Computed values

Q: What does r2SCAN give for Y2AlSi3 in P6/mmm?
A: The ω_log (r2SCAN) is 18.1 meV, the clean-limit London penetration depth (r2SCAN) is 52 nm, the r2SCAN superconducting coherence length in the clean limit is 106 nm, the relative spread of the superconducting gap Δ_k across the Fermi surface in r2SCAN is 23 % and the λ⟨ω²⟩ (r2SCAN) is 461 meV².

Q: What does r2SCAN give for Mg₉AgSi₅ in No. 82?
A: The ω_log (r2SCAN) is 22.8 meV and the λ⟨ω²⟩ (r2SCAN) is 154 meV².

Q: What does r2SCAN give for HfAs in P63/mmc?
A: The ω_log (r2SCAN) is 12.6 meV, the clean-limit London penetration depth (r2SCAN) is 58 nm, the r2SCAN superconducting coherence length in the clean limit is 2183 nm and the λ⟨ω²⟩ (r2SCAN) is 93 meV².

Q: What does r2SCAN give for Zr₆RuPbSe in No. 174?
A: The ω_log (r2SCAN) is 13.9 meV, the clean-limit London penetration depth (r2SCAN) is 73 nm, the r2SCAN superconducting coherence length in the clean limit is 119 nm, the relative spread of the superconducting gap Δ_k across the Fermi surface in r2SCAN is 38 % and the λ⟨ω²⟩ (r2SCAN) is 155 meV².

Task: estimate the r2SCAN result for Li₂ZrHgCd₂ in No. 123.
Answer: ω_log (r2SCAN) 11.0 meV, clean-limit London penetration depth (r2SCAN) 44 nm, r2SCAN superconducting coherence length in the clean limit 837 nm, λ⟨ω²⟩ (r2SCAN) 136 meV² and thermodynamic critical field H_c at 0 K 7 mT

Task: estimate the r2SCAN result for Nb2Se in P4/nmm.
Answer: ω_log (r2SCAN) 12.0 meV, clean-limit London penetration depth (r2SCAN) 94 nm, r2SCAN superconducting coherence length in the clean limit 32 nm, relative spread of the superconducting gap Δ_k across the Fermi surface in r2SCAN 66 % and λ⟨ω²⟩ (r2SCAN) 237 meV²

Q: What does r2SCAN give for ScCu₂Tl in No. 225?
A: The ω_log (r2SCAN) is 9.1 meV and the λ⟨ω²⟩ (r2SCAN) is 67 meV².

Q: What does r2SCAN give for 1H-CaAlSi?
A: The ω_log (r2SCAN) is 10.8 meV, the clean-limit London penetration depth (r2SCAN) is 62 nm, the r2SCAN superconducting coherence length in the clean limit is 95 nm, the relative spread of the superconducting gap Δ_k across the Fermi surface in r2SCAN is 63 % and the λ⟨ω²⟩ (r2SCAN) is 230 meV².

Task: estimate the r2SCAN result for YAu₂ in No. 139.
Answer: ω_log (r2SCAN) 9.6 meV and λ⟨ω²⟩ 34 meV²

Q: What does r2SCAN give for Y4GaAlSi6 in P-6m2?
A: The ω_log (r2SCAN) is 15.2 meV, the clean-limit London penetration depth (r2SCAN) is 55 nm, the r2SCAN superconducting coherence length in the clean limit is 56 nm, the relative spread of the superconducting gap Δ_k across the Fermi surface in r2SCAN is 32 % and the λ⟨ω²⟩ (r2SCAN) is 464 meV².

Task: estimate the r2SCAN result for Y3Sc6Tl2PbC3 in P4/mmm.
Answer: ω_log (r2SCAN) 24.9 meV and λ⟨ω²⟩ 124 meV²

Task: estimate the r2SCAN result for BaOs2P2 in I4/mmm.
Answer: ω_log (r2SCAN) 14.3 meV and λ⟨ω²⟩ (r2SCAN) 145 meV²

Task: estimate the r2SCAN result for LaScS₂ in No. 166.
Answer: ω_log (r2SCAN) 17.2 meV, clean-limit London penetration depth (r2SCAN) 45 nm, r2SCAN superconducting coherence length in the clean limit 1526 nm and λ⟨ω²⟩ (r2SCAN) 171 meV²

Task: estimate the r2SCAN result for Lu₂RhIr in No. 225.
Answer: ω_log (r2SCAN) 11.7 meV and λ⟨ω²⟩ (r2SCAN) 11 meV²

Q: What does r2SCAN give for NaSrPt₂H₆ in No. 123?
A: The ω_log (r2SCAN) is 59.1 meV, the clean-limit London penetration depth (r2SCAN) is 36 nm, the r2SCAN superconducting coherence length in the clean limit is 78 nm, the relative spread of the superconducting gap Δ_k across the Fermi surface in r2SCAN is 78 % and the λ⟨ω²⟩ (r2SCAN) is 3779 meV².

Task: estimate the r2SCAN result for SrPtPb in No. 62.
Answer: ω_log (r2SCAN) 7.1 meV, clean-limit London penetration depth (r2SCAN) 77 nm, r2SCAN superconducting coherence length in the clean limit 4240 nm and λ⟨ω²⟩ 30 meV²